Simulation summary

* TaS2 (space group Fmm2): MS1 density of states within about 0.2 eV of the Fermi level 0.748 states/eV per atom, mean Fermi velocity 2.704 10⁵ m/s
* intermetallic SrRhAuGa2 (space group P4/nmm), (110) facet, 6.5 Å thick: r2SCAN+D3(BJ)-ATM density of states within about 0.2 eV of the Fermi level 0.479 states/eV per atom
* intermetallic V5Ru (space group Cmmm), (100) plane strained biaxially by +1.5%: hybrid DFT (HSE06) density of states within about 0.2 eV of the Fermi level 0.719 states/eV per atom, energy relative to the unstrained cell 3.751 meV/atom, mean in-plane stress, positive in tension 2.467 GPa
* intermetallic Y3PdIn2Al3 (space group P-62m), (10-10) facet, 12.3 Å thick: vdW-DF3-opt2 density of states within about 0.2 eV of the Fermi level 0.644 states/eV per atom
* Pd5Ag2Te (palladium silver telluride) (space group I4mm), +2.4% uniaxial deformation along [001], cell otherwise fixed: optB88-vdW density of states within about 0.2 eV of the Fermi level 0.492 states/eV per atom
* LaRu2P2 (lanthanum ruthenium phosphide) (space group I4/mmm), (101) facet, 11.3 Å thick: vdW-DF-cx density of states within about 0.2 eV of the Fermi level 0.713 states/eV per atom
* intermetallic PtAu4 (space group I4/m), (100)-plane biaxial strain: +1.5%, cell clamped out of plane: DFT (PBEsol) density of states within about 0.2 eV of the Fermi level 0.338 states/eV per atom, energy relative to the unstrained cell 8.998 meV/atom, mean in-plane stress, positive in tension 5.522 GPa
* Ta2Cu (space group I4/mcm): MS-PBEl density of states within about 0.2 eV of the Fermi level 0.696 states/eV per atom
* L21 TaNi2Ga, (110) facet, 4.2 Å thick: DFT (r2SCAN) density of states within about 0.2 eV of the Fermi level 0.546 states/eV per atom
* Co3NiAl4 (space group Im-3m): DFT (PBEsol) density of states within about 0.2 eV of the Fermi level 0.568 states/eV per atom, spin polarisation near the Fermi level 21.98 %, largest spin moment on one atom 0.241 μB
* Cr2Rh2C (chromium rhodium carbide) (space group R-3m): DFT (r2SCAN) density of states within about 0.2 eV of the Fermi level 0.858 states/eV per atom
* Hf2Pt3Cu3 (space group Pmmm), at 3 GPa: DFT (PBEsol) density of states within about 0.2 eV of the Fermi level 0.703 states/eV per atom